Computed values

compound  symmetry  method  result
Na3Y3(BO3)4  P63mc, hexagonal  r²SCAN  specific isochoric heat capacity c_v at T = 298 K 0.654 J g⁻¹ K⁻¹
CaMg6In4  P-6m2, hexagonal  r²SCAN  number of electrons in occupied 5s states per In atom 1.6; centroid of the occupied In 5s PDOS (E_F = 0) -5.70 eV; number of electrons in occupied 5p states per In atom 3.4; centroid of the occupied In 5p PDOS (E_F = 0) -2.17 eV